Calculations on La2YSb3 (C2/m) with r2SCAN+rVV10 yield a volume of the conventional unit cell of 793.0 Å³ and a number of atoms in the cell of 24. Calculations on TiVO4 (P-421m) with PBE yield a conventional cell volume of 124.1 Å³ and a number of atoms in the cell of 12.